Calculated properties

## Rh3Pt4Cu2 (space group C2/m)
r2SCAN results
electric field gradient (EFG) Vzz at copper nuclei: 0.26 ×10²¹ V/m²
electric field gradient asymmetry η at the copper nucleus: 0.50
magnitude of CQ(Cu): 1.39 MHz
highest zero-field quadrupole resonance frequency of the Cu nuclei: 0.722 MHz

## Ti2Fe7 (space group Fmmm)
v2-sregTM results
remark: doubtful
theoretical band gap: 0.0 eV

## FrCuO (space group Cmcm)
r2SCAN results
a-axis lattice constant: 6.179 Å
cell length b: 10.54 Å
c: 4.997 Å

## Cu8AlSi2 (space group Immm)
r2SCAN results
minimum Cu–Si interatomic distance: 2.37 Å
minimum Cu–Al interatomic distance: 2.49 Å
Cu–Cu nearest-neighbor distance: 2.49 Å

## Y5ZrN6 (space group C2/m)
r2SCAN results
minimum Zr–N interatomic distance: 2.32 Å
minimum Y–N interatomic distance: 2.40 Å

## FeCo2AuN (space group P4/mmm)
r2SCAN + spin-orbit coupling results
MCA constant: 1.49 MJ/m³
magnetic anisotropy energy (MAE): 0.18 meV per magnetic atom
μ₀H_a: 3.0 T
magnetic hardness parameter κ: 1.10
theoretical maximum energy product: 305 kJ/m³
μ₀M_spin: 1.24 T

## FrCs4HBr4 (space group I4/m)
r2SCAN results
remark: doubtful
reciprocal of the direction-averaged inverse hole effective mass: 2.774 m₀

## Ga7As4Sb3 (space group P1), Ge_Sb (site 1 of 3), 1 out of 6
optPBE-vdW results
theoretical gap between the highest occupied and lowest unoccupied levels: 0.000 eV

## BaCrS2 (space group P4/nmm)
r2SCAN results
mean Ba Bader volume: 27.0 Å³
mean Cr Bader volume: 12.0 Å³
mean S Bader volume: 29.2 Å³

## VCrN (space group P31m), 1 + 1 superlattice
PBEsol+DMFT results
theoretical band gap: 0.0 eV

## (100) SnRuTe surface (space group P2_1/c), top layer Sn, then Ru, from the bulk band edges
r2SCAN results
valence band maximum below the vacuum level: 4.4 eV

## Cs3Tl3CrBr8 (space group C2/m)
r2SCAN+U+rVV10 results
distance to the convex hull: 85 meV/atom
crystal density: 4.54 g/cm3
formation enthalpy with spin-orbit coupling: -1.295 eV atom⁻¹